Calculated properties

crystal	theory	computed excess of the least direct gap over the band gap in GLLB-SC [eV]
B20 RuGe	GLLB-SC	0.14